[DFT (PBE)] Au4GdSi2 (Cmmm, #65): G = 31.2 GPa, elastic modulus = 86 GPa
[DFT (r2SCAN)] Bi13O20 (R3, #146): optical permittivity ε_opt = 6.06